DFT results

PBEsol+DMFT run on NbPd3Pt5 (space group Imm2) finished: γ = 17.649 mJ/(mol K²)
r²SCAN run on HfRuSi2 (space group Immm) finished: convex hull distance ΔE_hull = 31 meV/atom, cohesive energy = 6.28 eV/atom, DOS at the Fermi level = 0.32 per eV per atom, bare Sommerfeld coefficient = 3.00 mJ/(mol K²), ρ = 9.27 g/cm³, heat of formation with spin-orbit effects included = -0.777 eV/atom
r²SCAN run on TaIrPd (space group Cmcm) finished: convex hull distance ΔE_hull = 22 meV/atom, cohesive energy = 6.97 eV/atom, DOS at the Fermi level = 0.32 per eV per atom, bare Sommerfeld coefficient = 2.28 mJ/(mol K²), ρ = 17.12 g/cm³, heat of formation with spin-orbit effects included = -0.582 eV/atom
r²SCAN run on La2Fe2Ge2N (space group C2/m) finished: convex hull distance ΔE_hull = 4 meV/atom, cohesive energy = 5.03 eV/atom, DOS at the Fermi level = 0.38 per eV per atom, bare Sommerfeld coefficient = 6.16 mJ/(mol K²), ρ = 6.86 g/cm³
r2SCAN+rVV10 run on MgSb2F12 (space group P-1) finished: constant-volume heat capacity at 50 K = 61 J/(mol K), constant-volume heat capacity at 100 K = 144 J/(mol K), constant-volume heat capacity at 200 K = 246 J/(mol K), constant-volume heat capacity at 298 K = 297 J/(mol K), constant-volume heat capacity at 600 K = 351 J/(mol K), constant-volume heat capacity at 1000 K = 364 J/(mol K)
r2SCAN+rVV10 run on Ba3CaY3Te8 (space group R-3m) finished: convex hull distance ΔE_hull = 50 meV/atom, cohesive energy = 4.64 eV/atom, DOS at the Fermi level = 0.23 per eV per atom, bare Sommerfeld coefficient = 8.2 mJ/(mol K²), ρ = 5.23 g/cm³, heat of formation with spin-orbit effects included = -1.838 eV/atom
r2SCAN+rVV10 run on Au3NbTe4 (space group P-43m) finished: constant-volume heat capacity at 50 K = 98.4 J/(mol K), constant-volume heat capacity at 100 K = 156.0 J/(mol K), constant-volume heat capacity at 200 K = 186.4 J/(mol K), constant-volume heat capacity at 298 K = 193.6 J/(mol K), constant-volume heat capacity at 600 K = 197.6 J/(mol K), constant-volume heat capacity at 1000 K = 199.2 J/(mol K)
r²SCAN run on Ti4SnSb2 (space group I-42d) finished: convex hull distance ΔE_hull = 44 meV/atom, cohesive energy = 4.34 eV/atom, DOS at the Fermi level = 0.46 per eV per atom, bare Sommerfeld coefficient = 7.56 mJ/(mol K²), ρ = 6.66 g/cm³, heat of formation with spin-orbit effects included = -0.471 eV/atom